Simulation summary

Co3Ni2Rh (Amm2) | r2SCAN+rVV10 | density 9.84 g/cm³ | cohesive energy of the solid 5.11 eV per atom | DOS at EF 0.62 per eV per atom